DFT results

HSE06 predicts that B incorporated on the C sublattice (B_C) in 4H-carborundum has a net spin magnetic moment ms at defect charge +1 of 2 μ_B, a net spin magnetic moment ms at defect charge 0 of 1 μ_B and a net spin magnetic moment ms at defect charge -1 of 0 μ_B.